First-principles data

* Ti2PdCu2 (space group P4/nmm, no. 129): r²SCAN conventional cell volume (10 atoms) 141.8 Å³
* AlBNP (space group P-6m2, no. 187): rVV10 conventional cell volume (Z = 1) 64.65 Å³
* InGaP2 (space group P3m1, no. 156): GFN1-xTB (tight binding) unit-cell volume (4 atoms) 96.45 Å³
* In3Sb3SeTe8 (space group Cm, no. 8): MACE-MPA-0+D3(BJ) (machine-learned potential) volume of the unit cell 906.5 Å³, number of formula units Z 2, volume per atom 30.22 Å³
* NbW6Al (space group P4/mmm, no. 123): PBEsol unit cell volume 126.2 Å³, number of atoms in the cell 8
* Ca2Au6Sn (space group P-3m1, no. 164): r²SCAN volume of the unit cell 194.6 Å³, number of atoms in the cell 9, volume per atom 21.62 Å³
* Pb5GeSi2 (space group Cm, no. 8): r²SCAN volume of the unit cell (Z = 2) 531.9 Å³, volume per atom 33.24 Å³
* Cd3STe2 (space group Imm2): PBEsol unit-cell volume (12 atoms) 368.1 Å³, volume per atom 30.68 Å³
* lithium rhenate(VII) (space group P-1, no. 2): r²SCAN volume of the unit cell 517.7 Å³, number of formula units Z 6, volume per atom 14.38 Å³
* RbTl4Br5 (space group Immm): r2SCAN+rVV10 cell volume V (20 atoms) 734.4 Å³, volume per atom 36.72 Å³
* Rb2Zr3Pd9P7 (space group P-6): r2SCAN+rVV10 cell volume V 355.1 Å³, number of formula units Z 1, volume per atom 16.91 Å³
* MgTa2Zr (space group P4mm): LDA unit cell volume 75.48 Å³, number of atoms in the cell 4, volume per atom 18.87 Å³
* WMoTe4 (space group P-6m2, no. 187): LDA cell volume V 142.9 Å³, number of formula units Z 1
* wurtzite indium monoarsenide (space group P63mc, no. 186): MACE-MPA-0 (machine-learned potential) unit cell volume 118.9 Å³, number of atoms in the cell 4
* In6MoO12 (space group R-3, no. 148): PET-OMAD-S (machine-learned potential) volume of the conventional unit cell (hexagonal axes, 57 atoms) 702.8 Å³
* SmCoGa4 (space group Cmcm, no. 63): r2SCAN+rVV10 unit cell volume (Z = 4) 406.6 Å³, volume per atom 16.94 Å³
* Ta6Mo5Pt (space group Immm, no. 71): r²SCAN unit cell volume (Z = 2) 398.2 Å³, volume per atom 16.59 Å³
* PtCo2Ge6 (space group Immm, no. 71): PBE unit-cell volume (18 atoms) 295.5 Å³, volume per atom 16.41 Å³
* elemental thallium (space group P63/mmc, no. 194): PBE volume of the conventional unit cell (2 atoms) 62.88 Å³
* BaSrTiRuO6 (space group F-43m, no. 216): r2SCAN+D3(BJ) unit cell volume 491.7 Å³, number of formula units Z 4, volume per atom 12.29 Å³
* berndtite (stannic sulfide) (space group P-3m1, no. 164): r2SCAN+D3(BJ) unit cell volume (Z = 1) 68.90 Å³
* In2BAlN4 (space group I-4, no. 82): PBEsol cell volume V 177.8 Å³, number of atoms in the cell 16
* SrP2 (space group P21/m, no. 11): PET-OMAD-S (machine-learned potential) volume of the unit cell (6 atoms) 131.6 Å³
* Rb4KBaMg8Ga8(NO)F48·2H2O (space group P1, no. 1): r²SCAN unit cell volume (78 atoms) 1078 Å³